First-principles data

| compound | symmetry | theory | result |
|---|---|---|---|
| Ti2Ta3W | P-1, triclinic | r2SCAN | cell volume 207.6 Å³; number of formula units Z 2; volume per atom 17.30 Å³ |
| Mg4SnC2Sb | P-6m2 | BEEF-vdW | unit-cell volume 148.7 Å³; number of atoms in the cell 8; volume per atom 18.59 Å³ |
| TaW2Mo8 | C2/m, monoclinic | EAM (force field) | volume of the conventional unit cell 349.6 Å³; number of atoms in the cell 22; volume per atom 15.89 Å³ |
| ordered BaSe0.75Te0.25 | I4/mmm, tetragonal | r2SCAN | unit-cell volume (16 atoms) 618.0 Å³; volume per atom 38.62 Å³ |
| hexagonal LaCl3 | P63/m | PET-OMAD-S (machine-learned potential) | volume of the unit cell 218.5 Å³; number of formula units Z 2 |
| Mg2GaAl2InO8 | Cm | r2SCAN | unit cell volume 291.1 Å³; number of formula units Z 2; volume per atom 10.40 Å³ |
| Sc2PdSi3 | Fmmm, orthorhombic | r2SCAN | cell volume 827.0 Å³; number of atoms in the cell 48 |
| MnFeB8 | P2/m, monoclinic | PBE | volume of the conventional unit cell (10 atoms) 72.16 Å³ |
| Ag16Sn7MoTe16Se8 | Pm | r2SCAN+rVV10 | volume of the conventional unit cell (Z = 1) 1473 Å³ |
| Ca3Ag2In9 | Immm | r2SCAN | cell volume 698.3 Å³; number of atoms in the cell 28 |
| Ta6FeC3S6 | C2/m | PBEsol | unit cell volume (Z = 2) 450.8 Å³ |
| HfTaNbSi6 | P2, monoclinic | r2SCAN | unit cell volume (9 atoms) 134.4 Å³ |
| Sn (tin) | Cmcm, orthorhombic | GFN1-xTB (tight binding) | cell volume 892.2 Å³; number of atoms in the cell 24 |
| La2AsSe | P4/mmm, tetragonal | PBEsol | cell volume (4 atoms) 111.4 Å³ |
| ordered MoSe1.25S0.75 | Cm, monoclinic | rev-vdW-DF2 | cell volume V (24 atoms) 469.4 Å³ |
| Bi4Se3Te3 | R3m, rhombohedral | GFN1-xTB (tight binding) | unit cell volume (hexagonal axes) 832.4 Å³; number of formula units Z 3 |